DFT results

1. Li$_{4}$YAs$_{2}$ [R-3m]: r2SCAN, harmonic, at constant volume isochoric heat capacity at 298 K from r2SCAN harmonic lattice dynamics 150.5 J/(mol K)
2. Sc3Co2Ge3 [Cmcm]: r2SCAN, harmonic, at constant volume isochoric heat capacity at 298 K from r2SCAN harmonic lattice dynamics 184.8 J/(mol K)